Al7 Au3 Ce1 in R-3c by r2SCAN -> bulk modulus (K) 107 GPa
ordered BaTa0.5Nb0.5O3 in Fm-3m by r2SCAN -> bulk modulus (K) 182 GPa
As4 Br1 O6 Tl1 in P6/mmm by r2SCAN+rVV10 -> bulk modulus (K) 34.7 GPa